Q: What does r2SCAN meta-GGA give for Pd4Au2Sn (space group P1)?
A: The worst-axis resistivity scaling figure of merit ρ_0 × λ is 21.6 ×10⁻¹⁶ Ω m².

Q: What does r2SCAN meta-GGA give for BaCaAu10 (space group Pmmm)?
A: The worst-axis resistivity scaling figure of merit ρ_0 × λ is 23.5 ×10⁻¹⁶ Ω m².

Task: estimate the r2SCAN meta-GGA result for Mg5Zn12Ga2 (space group C2/m).
Answer: worst-axis resistivity scaling figure of merit ρ_0 × λ 15.1 ×10⁻¹⁶ Ω m²

Q: What does r2SCAN meta-GGA give for La6RuAu5 (space group Immm)?
A: The worst-axis resistivity scaling figure of merit ρ_0 × λ is 19.0 ×10⁻¹⁶ Ω m².

Q: What does r2SCAN meta-GGA give for Sc2NiZn (space group P4/mmm)?
A: The worst-axis resistivity scaling figure of merit ρ_0 × λ is 13.1 ×10⁻¹⁶ Ω m².

Q: What does r2SCAN meta-GGA give for CaY3Zn4 (space group P4/mmm)?
A: The worst-axis resistivity scaling figure of merit ρ_0 × λ is 18.8 ×10⁻¹⁶ Ω m².

Task: estimate the r2SCAN meta-GGA result for LaZr2Si4 (space group Immm).
Answer: worst-axis resistivity scaling figure of merit ρ_0 × λ 24.6 ×10⁻¹⁶ Ω m²

Task: estimate the r2SCAN meta-GGA result for La2FeRuSi2 (space group P-4m2).
Answer: worst-axis resistivity scaling figure of merit ρ_0 × λ 32.1 ×10⁻¹⁶ Ω m²

Task: estimate the r2SCAN meta-GGA result for Rh2InTe (space group P21/c).
Answer: worst-axis resistivity scaling figure of merit ρ_0 × λ 57.9 ×10⁻¹⁶ Ω m²

Q: What does r2SCAN meta-GGA give for LaMgNi10 (space group Pmmm)?
A: The worst-axis resistivity scaling figure of merit ρ_0 × λ is 15.6 ×10⁻¹⁶ Ω m² and the transport spin polarization P_t is 15 %.

Task: estimate the r2SCAN meta-GGA result for Ca2MgRh4As3 (space group P-4m2).
Answer: worst-axis resistivity scaling figure of merit ρ_0 × λ 23.9 ×10⁻¹⁶ Ω m²

Q: What does r2SCAN meta-GGA give for Y2CoSb (space group P21/m)?
A: The worst-axis resistivity scaling figure of merit ρ_0 × λ is 103 ×10⁻¹⁶ Ω m².